Computed values

## SrInGa₂Pb (space group I4̄m2, No. 119)
r2SCAN results
volume of the unit cell (Z = 2): 264.7 Å³
volume per atom: 26.47 Å³

## KZr₃Te₂ (space group P4/mmm, No. 123)
r2SCAN results
unit cell volume (Z = 1): 159.0 Å³

## YCuS₂ (space group R3̄m, No. 166)
PBEsol results
cell volume V (hexagonal axes, 12 atoms): 296.9 Å³

## In₅GaP₃Sb₃ (space group Pm, No. 6)
PET-MAD-S 1.6 (machine-learned potential) results
unit-cell volume (12 atoms): 349.1 Å³
volume per atom: 29.09 Å³

## Ba3Ag4Ge4 (space group Immm)
r2SCAN results
unit-cell volume: 573.5 Å³
number of atoms in the cell: 22

## Sc₂AlInO₆ (space group P2₁/c, No. 14)
N12 results
cell volume V: 207.1 Å³
number of formula units Z: 2
volume per atom: 10.36 Å³

## strontium metaniobate (space group P3̄1m, No. 162)
r2SCAN results
cell volume V: 129.8 Å³
number of formula units Z: 1
volume per atom: 14.42 Å³

## wurtzite cadmium(II) oxide (space group P6₃mc, No. 186)
B1WC results
volume of the conventional unit cell (4 atoms): 64.23 Å³

## KBa₁₄Bi₆In₆IO₄₂ (space group R3̄, No. 148)
r2SCANh results
unit cell volume (hexagonal axes, Z = 3): 3192 Å³

## NaMg7Hg23BS32 (space group Cm)
HSEsol results
unit cell volume: 3057 Å³
number of atoms in the cell: 128
volume per atom: 23.88 Å³

## BaNb₃O₈ (space group P2₁/m, No. 11)
PBEsol results
volume of the conventional unit cell: 361.9 Å³
number of atoms in the cell: 24

## Pt₄S₂Se₅Te (space group P3m1, No. 156)
r2SCAN+D3(BJ) results
cell volume V: 249.5 Å³
number of formula units Z: 1
volume per atom: 20.79 Å³

## CoTi₂Te₅ (space group P3̄m1, No. 164)
r2SCAN+rVV10 results
cell volume V: 2047 Å³
number of atoms in the cell: 80
volume per atom: 25.59 Å³

## V₄Mo₃Ir (space group P4/mmm, No. 123)
OFR2 results
unit cell volume: 112.1 Å³
number of atoms in the cell: 8

## TaNiGa (space group F4̄3m, No. 216)
PET-OMat-S (machine-learned potential) results
unit cell volume (12 atoms): 189.4 Å³

## Rb₂CeInBr₆ (space group P2₁/c, No. 14)
r2SCAN+U results
cell volume V (20 atoms): 791.8 Å³